Cu2B2Se3S [C2] | r2SCAN meta-GGA | dominant Raman mode frequency: 330 cm-1 | percentage contribution of the strongest mode to the total integrated Raman intensity: 14 | Raman scattering efficiency S of the strongest mode: 560 ×10⁻⁹ per cm per sr | Raman efficiency summed over all modes: 3900 ×10⁻⁹ per cm per sr | Tr(ε∞)/3: 8.61
YBiV2O8 [I-4m2] | r2SCAN meta-GGA | dominant Raman mode frequency: 893 cm-1 | percentage contribution of the strongest mode to the total integrated Raman intensity: 36 | Raman scattering efficiency S of the strongest mode: 730 ×10⁻⁹ per cm per sr | Raman efficiency summed over all modes: 2000 ×10⁻⁹ per cm per sr | Tr(ε∞)/3: 4.66
K2Zn2Si8O19 [C2] | r2SCAN meta-GGA | dominant Raman mode frequency: 468 cm-1 | percentage contribution of the strongest mode to the total integrated Raman intensity: 14 | Raman scattering efficiency S of the strongest mode: 10 ×10⁻⁹ per cm per sr | Raman efficiency summed over all modes: 75 ×10⁻⁹ per cm per sr | Tr(ε∞)/3: 2.48
TlVO2(SO4)·3H2O [P21] | r2SCAN meta-GGA | dominant Raman mode frequency: 878 cm-1 | percentage contribution of the strongest mode to the total integrated Raman intensity: 12 | Raman scattering efficiency S of the strongest mode: 150 ×10⁻⁹ per cm per sr | Raman efficiency summed over all modes: 1200 ×10⁻⁹ per cm per sr | Tr(ε∞)/3: 3.00
damiaoite (PtIn2) | r2SCAN meta-GGA | dominant Raman mode frequency: 134 cm-1
Cu2AlBSe4 [I-4] | r2SCAN meta-GGA | dominant Raman mode frequency: 200 cm-1 | percentage contribution of the strongest mode to the total integrated Raman intensity: 41 | Raman scattering efficiency S of the strongest mode: 1300 ×10⁻⁹ per cm per sr | Raman efficiency summed over all modes: 3300 ×10⁻⁹ per cm per sr | Tr(ε∞)/3: 7.82
Na5WO4N [Cmc21] | r2SCAN meta-GGA | dominant Raman mode frequency: 931 cm-1 | percentage contribution of the strongest mode to the total integrated Raman intensity: 54 | Raman scattering efficiency S of the strongest mode: 130 ×10⁻⁹ per cm per sr | Raman efficiency summed over all modes: 250 ×10⁻⁹ per cm per sr | Tr(ε∞)/3: 3.00
AgBiW2O8 [I-4] | r2SCAN meta-GGA | dominant Raman mode frequency: 902 cm-1 | percentage contribution of the strongest mode to the total integrated Raman intensity: 28 | Raman scattering efficiency S of the strongest mode: 860 ×10⁻⁹ per cm per sr | Raman efficiency summed over all modes: 3000 ×10⁻⁹ per cm per sr | Tr(ε∞)/3: 5.01
Ba2LaInS5 [Cmc21] | r²SCAN+rVV10 and r²SCAN | dominant Raman mode frequency: 334 cm-1 | percentage contribution of the strongest mode to the total integrated Raman intensity: 21 | Raman scattering efficiency S of the strongest mode: 450 ×10⁻⁹ per cm per sr | Raman efficiency summed over all modes: 2100 ×10⁻⁹ per cm per sr | Tr(ε∞)/3: 5.44
InSe3 [P1] | r²SCAN+rVV10 and r²SCAN | dominant Raman mode frequency: 228 cm-1 | percentage contribution of the strongest mode to the total integrated Raman intensity: 15 | Raman scattering efficiency S of the strongest mode: 12000 ×10⁻⁹ per cm per sr | Raman efficiency summed over all modes: 84000 ×10⁻⁹ per cm per sr | Tr(ε∞)/3: 8.09